At the r2SCAN level, Al5P2As3 (C2) (remark: without LO-TO splitting) shows a highest zone-center phonon of 423 cm⁻¹. At the HSE06 + spin-orbit coupling level, the interface of ZnSe with Zn₀.₄₃₇₅Mg₀.₅₆₂₅S₀.₉₃₇₅Te₀.₀₆₂₅ on ZnSe(001) shows an electron barrier from the first layer into the second of 0.337 eV, a hole barrier from the first layer into the second of 0.578 eV, a calculated first layer's gap of 2.323 eV and a calculated second layer's gap of 3.238 eV. At the r2SCAN+rVV10 level, tetragonal ZrAl₂Ge (I4/mmm) shows a magnetic moment of 0.00 μB per atom. According to r2SCAN, trigonal Cs₃Cd₂SnF₉ (P3̄m1) has a mean Bader basin volume (Cs) of 33.0 Å³, a mean Bader basin volume (Cd) of 14.1 Å³, a mean Bader basin volume (Sn) of 18.2 Å³ and a mean Bader basin volume (F) of 15.4 Å³. According to r2SCAN, monoclinic BaH₂Te₂O₈ (P2₁/c) has a formation energy of -1.46 eV per atom. At the QSGW with the vertex level, tetragonal CdZnS₂ (P4̄m2) shows a band gap by QSGW with the vertex of 3.04 eV and a least direct gap by QSGW with the vertex of 3.04 eV. According to r2SCAN+rVV10, P63/m Nb3S4(10-10) on Fm-3m Rh(110) has a work of separation of 2.49 J/m², a shortest distance across of 2.25 Å and a contact potential of -1.00 eV. At the r2SCAN+U+rVV10 level, VBr3 (P-1) shows an elastic constant (C45) of 0.1 GPa, an elastic constant (C46) of 1.5 GPa and an elastic constant (C56) of 0.1 GPa. At the r2SCAN level, tetragonal ZrHfMo (I4mm) (at the lattice parameters of ZrNbMo) shows a resistivity times mean free path, ρλ (in the basal plane) of 5.647 10⁻¹⁶ Ω m² and a resistivity times mean free path, ρλ (along c) of 10.96 10⁻¹⁶ Ω m². At the HSE06 level, Na9LuSi4S12 (C2) shows a calculated band gap of 3.83 eV. At the r2SCAN level, a single copper impurity atom in CrB-type TaB (remark: it replaces B; with a chemical potential of -1.6 eV for the replaced atom) shows a heat of solution from its element of 0.98 eV. According to HSE06, AgNiBr6 (P-1) has a calculated least direct gap of 0.50 eV. At the r2SCAN+rVV10 with HSE06 band edges level, a cadmium-on-silver antisite (Cd_Ag) in tetragonal AgCd₂InS₄ (I4̄2m) (in the growth limit that most favours this defect) shows a formation energy with Fermi level at valence band top (charge +1) of -0.79 eV and a formation energy with Fermi level at valence band top (charge 0) of 0.95 eV. At the HSE06 + spin-orbit coupling level, the interface of In₀.₄₃₇₅Al₀.₁₈₇₅Ga₀.₃₇₅As₀.₂₅P₀.₇₅ with In₀.₀₆₂₅Ga₀.₉₃₇₅As₀.₈₇₅P₀.₁₂₅ on GaAs(001) shows an electron barrier from the first layer into the second of -0.201 eV, a hole barrier from the first layer into the second of -0.361 eV, a calculated first layer's gap of 1.89 eV and a calculated second layer's gap of 1.33 eV. At the r2SCAN level, brownmillerite Sr₂In₂O₅ shows a highest polar longitudinal frequency of 658 cm-1. At the r2SCAN level, monoclinic ScWN₃ (P2₁/m) shows an energy above hull of 4 meV/atom, a cohesive energy of 6.42 eV/atom, a density of 6.48 g/cm³ and a formation energy with spin-orbit coupling of -1.138 eV/atom. According to r2SCAN+rVV10, cubic AuZn(110)/tetragonal AgInSe₂(101) has a shortest distance across of 2.51 Å and an interface dipole of 0.06 eV. At the r2SCAN+D3(BJ) level, HfO3 (Cmcm) (+1% biaxial strain in the (010) plane) (remark: doubtful) shows a hole mass (harmonic mean over directions) of 3.257 m_e. According to r2SCAN+rVV10, MgIn4P4Te (R3m) has a magnetic moment of 0.00 μB per atom. At the HSE06 + spin-orbit coupling level, holes in α-Zr₂O(PO₄)₂ (C2/m) shows a Seebeck coefficient at 600 K (doping 1e+18 per cm³) of 778 μV/K, a Seebeck coefficient at 600 K (doping 1e+19 per cm³) of 579 μV/K, a Seebeck coefficient at 600 K (doping 1e+20 per cm³) of 381 μV/K and a Seebeck coefficient at 600 K (doping 1e+21 per cm³) of 188 μV/K. According to r2SCAN, tetragonal TiSnAs (P4/nmm) has a states at the Fermi level per eV per atom of its element (Ti 3d) of 1.05, a states at the Fermi level per eV per atom of its element (Sn 5s) of 0.046, a states at the Fermi level per eV per atom of its element (Sn 5p) of 0.42, a states at the Fermi level per eV per atom of its element (As 4s) of 0.012 and a states at the Fermi level per eV per atom of its element (As 4p) of 0.16. At the r2SCAN level, monoclinic Li₃Ra₂TaN₄ (C2/c) shows a hole mass (along [101]) of 0.92 m_e, a hole mass (at 2° from [10−1]) of 6.6 m_e and a hole mass (along b) of 11 m_e. According to r2SCAN with HSE06 band edges, a fluorine dopant on an oxygen site (F_O) in trigonal Ba₃ZnNb₂O₉ (P3̄m1) (site multiplicity 6, Wyckoff letter i, coordinates 0.17, 0.83, 0.68) (remark: further charges may be stable) has a transition level above valence band (+1/0) of 3.92 eV. At the r2SCAN+U+rVV10 level, Cs4Bi2MnCl12 (R-3m) shows a formation energy of -1.79 eV per atom. According to r2SCAN, monoclinic Sc₂Fe₂C₃ (C2/m) has a nearest neighbours (Fe–C) of 1.87 Å and a nearest neighbours (Sc–C) of 2.25 Å. According to r2SCAN, orthorhombic CeIr₃Si₂ (Imma) has a sizes of spin moments (with spin-orbit coupling, Ce) of 0.81 μB and a net spin moment (with spin-orbit coupling) of 0.79 μB per formula unit. According to r2SCAN, Ba4Bi3MnO12 (Im-3m) has an elastic constant (C11) of 247 GPa, an elastic constant (C12) of 73.1 GPa and an elastic constant (C44) of 69.5 GPa. As measured, W on CdTe has a Schottky barrier for holes of 1.05 eV. At the r2SCAN+rVV10 with HSE06 band edges level, cubic CdTe(110) with a bcc W(110) overlayer (remark: this method failed a lab check: a barrier's change between two metals on one substrate) shows an electron barrier of -0.25 eV and a hole barrier of 1.54 eV. According to SevenNet-l3i5 (machine-learned potential), tetragonal Y₂MnIr₄As₃ (P4̄m2) (remark: not the ground state; doubtful: it relaxed to a cell whose proportions differ from the given one's by over 8%; without LO-TO splitting) has a highest zone-center phonon of 290 cm⁻¹. According to r2SCAN + spin-orbit coupling, orthorhombic Sc₃CoNi₂ (Cmmm) has a spin magnetisation of 0.13 T. At the PBEsol level, IrCo4 (I4/m) shows a lowest optical phonon at the zone centre (negative if imaginary) of 157.8 cm⁻¹. At the r2SCAN level, hexagonal Ag₂HfF₆ (P6̄2m) shows a bulk over shear modulus of 4.62, a longitudinal sound speed of 3.90 km/s, a transverse sound speed of 1.60 km/s, a mean sound speed of 1.81 km/s, a Debye temperature of 233 K and a minimum lattice thermal conductivity of 0.74 W/(m K).